* orthorhombic CaPtGe2 (space group Immm, No. 71): r2SCAN with spin–orbit coupling (remark: The undoped crystal's own electrons and holes change the coefficient by 10 μV/K or more up to 10²¹ per cm³ at 300 K, up to 10²¹ at 600 K and up to 10²¹ at 900 K, and the second set's often at heavier doping and lower temperature too. Those values, of which some even have their sign reversed, hang on the overlap, and on giving electrons and holes the same relaxation time. HSE06 gives these bands no gap) Seebeck coefficient at zero doping and T = 300 K -7 uV/K, Seebeck coefficient at zero doping and T = 600 K -11 uV/K, Seebeck coefficient at zero doping and T = 900 K -14 uV/K
* tetragonal InGeNbO6 (space group P4_2nm, No. 102): r2SCAN bulk modulus B0 219 GPa